Ca6RhAg2 (space group P-62m) by DFT (r2SCAN) → ħω_p 2.6 eV, root-mean-square Fermi velocity 0.42 ×10⁶ m/s, logarithmic average phonon frequency ω_log 9.0 meV, ħω̄_2 12 meV, electron-phonon coupling constant λ times mean square phonon energy 24 meV², phonon energy at which the cumulative electron-phonon coupling λ(ω) reaches half its total 8.4 meV
hexagonal intermetallic Y3Rh2PdSn3 (space group No. 189) by PBEsol with spin–orbit coupling → ħω_p 3.4 eV, root-mean-square Fermi velocity 0.47 ×10⁶ m/s, total DOS at the Fermi level (both spins) 0.42 per eV per atom, electron-phonon coupling strength 0.30, electron-phonon coupling parameter for transport 0.35, phonon energy ħω where cumulative λtr(ω) reaches λtr/2 13 meV
La3InGa2 (space group P4/mmm) by DFT (r2SCAN) → ħω_p 3.3 eV, root-mean-square Fermi velocity 0.53 ×10⁶ m/s, total DOS at the Fermi level (both spins) 0.42 per eV per atom, electron-phonon coupling strength 0.36, electron-phonon coupling parameter for transport 0.43, phonon energy ħω where cumulative λtr(ω) reaches λtr/2 6.3 meV
trigonal intermetallic Cu2Al3 (space group No. 164) by DFT (r2SCAN) → ħω_p 6.2 eV, root-mean-square Fermi velocity 1.06 ×10⁶ m/s, logarithmic average phonon frequency ω_log 22 meV, ħω̄_2 28 meV, electron-phonon coupling constant λ times mean square phonon energy 170 meV², phonon energy at which the cumulative electron-phonon coupling λ(ω) reaches half its total 23 meV